{"compound": "YAcNpO6", "space_group": "#163", "method": "r2SCAN", "nearest neighbours (Np–O) [Å]": 2.07, "nearest neighbours (Y–O) [Å]": 2.26, "nearest neighbours (Ac–O) [Å]": 2.56}